At the r2SCAN level, Pd4Pt5Sn4 [I4/m] shows an energy above the hull (EAH) of 88 meV atom⁻¹, an atomisation energy per atom of 4.86 eV atom⁻¹, a DOS at EF of 0.40 per eV per atom, a band-structure Sommerfeld coefficient γ_band of 12.3 mJ/(mol K²), a density ρ of 14.26 g cm⁻³ and a formation energy with SOC of -0.382 eV atom⁻¹.